First-principles data

DFT-r2SCAN run on Y2HfInN (P4/mmm, #123) finished: theoretical bandgap = 0.0 eV
rVV10 run on NbWMoS6 (Cm, #8) finished: formation energy per atom = -1.0 eV/atom